First-principles data

WMoBe$_{4}$ in P$\bar{3}$m1, no. 164
functional: r2SCAN
average Bader volume per W atom: 22.2 Å3
average Bader volume per Mo atom: 17.5 Å3
average Bader volume per Be atom: 5.6 Å3

LaPtAu in C2/m
functional: r2SCAN
average Bader volume per La atom: 20.7 Å3
average Bader volume per Pt atom: 23.9 Å3
average Bader volume per Au atom: 24.0 Å3

Mg3Rh5P2 in P4/mbm
functional: r2SCAN
average Bader volume per Mg atom: 5.6 Å3
average Bader volume per Rh atom: 20.9 Å3
average Bader volume per P atom: 13.1 Å3

Ni3Pt4 in R3
functional: r2SCAN
average Bader volume per Ni atom: 10.3 Å3
average Bader volume per Pt atom: 16.1 Å3

La$_{3}$Ag$_{7}$Si$_{4}$ in C2/m, no. 12
functional: r2SCAN
average Bader volume per La atom: 21.7 Å3
average Bader volume per Ag atom: 20.2 Å3
average Bader volume per Si atom: 20.4 Å3

Cu2InSe3 in Cc
functional: r2SCAN
average Bader volume per Cu atom: 14.9 Å3
average Bader volume per In atom: 20.9 Å3
average Bader volume per Se atom: 29.0 Å3

CoNiGa$_{2}$ in P4/mmm, no. 123
functional: r2SCAN
average Bader volume per Co atom: 11.9 Å3
average Bader volume per Ni atom: 12.1 Å3
average Bader volume per Ga atom: 11.7 Å3

LaAuAsO in P4/nmm, no. 129
functional: r2SCAN
average Bader volume per La atom: 19.8 Å3
average Bader volume per Au atom: 21.5 Å3
average Bader volume per As atom: 23.3 Å3
average Bader volume per O atom: 13.4 Å3